| formula | space group | system | theory | result |
|---|---|---|---|---|
| Ni4La2Ge3Sb | P4mm, No. 99 | - | r²SCAN | n(La 5d) per atom summed over filled states 2.3; mean energy of the filled lanthanum 5d states measured from the Fermi level -2.63 eV; n(La 4f) per atom summed over filled states 0.2; mean energy of the filled lanthanum 4f states measured from the Fermi level -1.96 eV; n(Ni 3d) per atom summed over filled states 8.9; mean energy of the filled nickel 3d states measured from the Fermi level -1.86 eV |
| CrAuS2 | P6_3/mmc, No. 194 | - | r²SCAN | bulk elastic modulus 87 GPa |
| Sr2P2O7 | C2/m, No. 12 | - | r²SCAN | softest optical mode frequency at q = 0 (negative if unstable) 51.62 1/cm; mean electronic dielectric constant ε_∞ 2.567; isotropically averaged refractive index n(λ → ∞) 1.602 |
| ordered Mg0.5Hg0.5SiP2 | I-4, No. 82 | arsenic-for-silicon substitution, Wyckoff position 2d (0, 0.5, 0.75) | HSE06 | (+1/0) charge transition level above the VBM 1.72 eV; (+1/0) charge transition level below the CBM 0.48 eV; (0/−1) charge transition level above the VBM 1.90 eV; (0/−1) charge transition level below the CBM 0.30 eV |